WZnSrBaO<sub>6</sub> [F-43m] was studied in DFT (PBEsol), where its formation energy equals -2.55 eV/atom.
Within DFT (r2SCAN), Hf<sub>5</sub>Rb<sub>4</sub>O<sub>12</sub> [P-3m1] is found to have a formation energy of -3.19 eV/atom.
Within DFT (r2SCAN), Ga<sub>3</sub>Cu<sub>5</sub>Cr<sub>2</sub> [P2<sub>1</sub>/m] is found to have a formation energy of -0.09 eV/atom.
Al5P3Bi2 [R3m] was studied in DFT (LDA), where its formation energy equals -0.27 eV/atom.
Within DFT (r2SCAN), Zr<sub>4</sub>Sc<sub>5</sub>N<sub>10</sub> [C2/m] is found to have a formation energy of -2.00 eV/atom.
YCdInO4 [R3m] was studied in DFT (r2SCAN), where its formation energy equals -2.25 eV/atom.
Within DFT (r2SCAN), Ti<sub>2</sub>CrNa<sub>2</sub>S<sub>6</sub> [C2/m] is found to have a formation energy of -1.47 eV/atom.
Within DFT (r2SCAN), Lu<sub>3</sub>SbO<sub>7</sub> [Cmcm] is found to have a formation energy of -3.20 eV/atom.